{"compound": "La4PdAgAu2", "space_group": "R-3m, No. 166", "method": "DFT (r2SCAN)", "energy above hull [meV/atom]": 54, "cohesive energy [eV/atom]": 4.37, "states at Fermi level [per eV per atom]": 0.88, "unenhanced Sommerfeld coefficient [mJ/(mol K²)]": 16.64, "density [g/cm³]": 9.12, "formation energy with spin-orbit coupling [eV/atom]": -0.688}